{"compound": "Ba2Au2Zn", "space_group": "C2/m", "method": "vdW-DF3-opt2", "mean density of states in a window of roughly ±0.2 eV centred on E_F [states/eV per atom]": 0.663}